First-principles data

formula & symmetry & theory & result \\
\hline
HfMnSi & P4/nmm, tetragonal & r2SCAN & Fermi-level DOS including spin-orbit effects 0.53 per eV per atom; cohesive energy including spin-orbit coupling 5.32 eV per atom \\
Pnnm InS(010) on R-3m RbTmO2(10-14), lattice match 3 & - & r2SCAN+rVV10 & W_sep 0.678 J/m²; shortest interfacial contact distance 2.10 Å; interface dipole potential 3.62 eV \\